Calculated properties

Formula, Space group, Method, Remark, Result
NiCN₂, P6̄m2, DFT (PBEsol), -, total spin moment 0.00 μB/formula unit
Y₈CuZn₂, C2/m, DFT (r2SCAN), -, net moment 0.73 μB per formula unit
NiSbO(PO₄)₂, Pnma, r2SCAN+U, -, magnetic moment per formula unit 0.00 μB
FeNiPt₂, P4/mmm, DFT (r2SCAN), -, net moment per formula unit 5.2 μB
K₂CuCoF₆, P4₂/mcm, r2SCAN+U, -, total spin moment 2.0 μB/formula unit
CsNaSb, C2/m, r2SCAN+rVV10, -, total magnetic moment per formula unit 0.00 μB
MnTe, Fm3̄m, rVV10, not the ground state, magnetic moment 4.42 μB per formula unit
UZr₂F₁₁, Ibam, r2SCAN+U, -, magnetic moment per formula unit 0.00 μB
defect chalcopyrite CdGa₂Te₄, -, r2SCAN+rVV10, -, total spin moment per formula unit 0.00 μB
VMn2AlO6, R3, hybrid DFT (HSE06), not the ground state, net moment per formula unit 10.0 μB
Co₃NiCu₈, P3̄m1, OFR2, other calculations of this phase find no net moment, total spin moment 5.19 μB per formula unit
Ba₈La, I4/mmm, DFT (r2SCAN), -, total spin moment 1.16 μB/formula unit
In3As2P, P3m1, r2SCAN+rVV10, -, total magnetic moment 0.00 μB/formula unit
Na₂CuP, P6₃/mmc, DFT (r2SCAN), -, total magnetic moment 0.00 μB/formula unit
Rb₂KNaS₄, P6̄m2, r2SCAN+rVV10, -, magnetic moment 0.00 μB per formula unit
ScZr₃C₃O, Amm2, DFT (r2SCAN), -, net magnetic moment 0.00 μB per formula unit
Y2Zr2O7, Fd-3m, DFT (r2SCAN), -, magnetic moment 0.00 μB per formula unit
RbLa₃O₄F₂, P3̄m1, r2SCAN+rVV10, -, magnetic moment per formula unit 0.00 μB
NaLiZrF₆, P3̄1m, DFT (r2SCAN), -, total spin moment 0.00 μB per formula unit
Ir₂Pt₂Ni₃, C2/m, HISS, -, magnetic moment 4.60 μB/formula unit
RhCo, P63/mmc, WC, other calculations of this phase find no net moment, total spin moment 2.23 μB/formula unit
Mn₃Cr(PO₄)₄, P1, r2SCAN+U, -, total spin moment 1.00 μB/formula unit
VWCo₂Sb₂, P4̄m2, optB86b-vdW+SOC, another spin order may be lower, total magnetic moment 2.89 μB per formula unit
MnWO₄, I4₁md, r2SCAN+U, -, total magnetic moment per formula unit 0.00 μB